First-principles data

Y5PtAg2 [Pbam] was studied in DFT-r2SCAN, where its unscreened plasma energy of free electrons equals 2.21 eV, its least unscreened plasma energy over polarisations equals 1.57 eV, its lowest plasmon equals 12.06 eV, its plasmonic quality −ε1/ε2 at 633 nm equals 0.34, its sunlight absorbed by an opaque piece equals 44 % and its daylight through a 10 nm film equals 36 %.
Pt5Zr [Cmmm, orthorhombic] was studied in DFT-r2SCAN, where its states at the Fermi level equals 0.65 per eV per atom.